{"compound": "Cr3Si-type Nb₃Si", "method": "PBEsol+DMFT", "electronic heat capacity coefficient γ [mJ/(mol K²)]": 13.024, "experiment": "Sommerfeld coefficient = 24 mJ/(mol K²) (A15)"}
{"compound": "orthorhombic Au₃BiLa", "space_group": "Cmcm, No. 63", "method": "DFT-r2SCAN", "energy above hull [meV/atom]": 101, "cohesive energy [eV/atom]": 3.85, "states at Fermi level [per eV per atom]": 0.48, "unenhanced Sommerfeld coefficient [mJ/(mol K²)]": 5.70, "density [g/cm³]": 12.78, "formation energy with spin-orbit coupling [eV/atom]": -0.545}
{"compound": "monoclinic GeH₂MgO₄", "space_group": "Cm, No. 8", "method": "r²SCAN+rVV10, harmonic", "ratio of the lowest phonon gap's upper edge to its lower (1 if there is no gap) by r2SCAN": 1.42, "zero-point energy by r2SCAN [meV per atom]": 135.2, "vibrational entropy at 298 K by r2SCAN [J/(mol K)]": 86.4}
{"compound": "CaYRu4", "space_group": "F-43m", "method": "DFT-r2SCAN", "energy above hull [meV/atom]": 59, "cohesive energy [eV/atom]": 5.33, "states at Fermi level [per eV per atom]": 0.92, "unenhanced Sommerfeld coefficient [mJ/(mol K²)]": 12.96, "density [g/cm³]": 8.26}